At the GGA-PBEsol level, Fe2Co3Pt3 (space group P4mm) (remark: another spin order may be lower) shows a net moment of 11.59 μB/formula unit.
At the r2SCAN+D4 level, Bi3SI7 (space group P3m1) shows a total magnetic moment of 0.00 μB per formula unit.
According to r2SCAN+D3, LiCl·6H2O (space group I-4) has a total magnetic moment of 0.00 μB per formula unit.
According to r²SCAN, Mn(SeO3)2 (manganese(IV) selenite) (space group Pa-3) has a magnetic moment per formula unit of 0.00 μB.
At the r²SCAN level, L10 MnPd (space group P4/mmm) shows a total spin moment of 0.00 μB per formula unit.
At the r²SCAN level, Cu2MoSe4 (space group I-42m) shows a net moment of 0.00 μB/formula unit.
At the r²SCAN level, Cd2SiTe4 (space group I-4) shows a total magnetization of 0.00 μB per formula unit.
At the r²SCAN level, Mn3Fe4 (space group C2/m) (remark: another spin order may be lower) shows a magnetic moment of 21.94 μB/formula unit.
At the PBE0 level, C15 Laves phase CeIr2 shows a magnetic moment of 1.0 μB/formula unit.
According to GGA-PBEsol, Ti3Pd4In2 (space group P-3m1) (remark: another spin order may be lower) has a magnetic moment of 0.62 μB per formula unit.
At the r²SCAN level, PrPt2B (space group P6_222) (remark: 4f moments left out) shows a total magnetic moment of 0.00 μB per formula unit.
At the GGA-PBEsol level, VMnB (space group Fmmm) shows a net moment of 0.40 μB/formula unit.
According to r²SCAN, Zr3Mn4Si4 (space group Immm) has a magnetic moment of 0.00 μB per formula unit.
At the r2SCAN+rVV10 level, PbSnF6 (space group R-3) shows a magnetic moment of 0.00 μB per formula unit.
According to r2SCAN+rVV10, Cs2CuPaS4 (space group Fddd) has a magnetic moment of 0.00 μB per formula unit.
At the r²SCAN level, W3FeB3 (space group Cmcm) shows a M_tot per f.u. of 1.58 μ_B.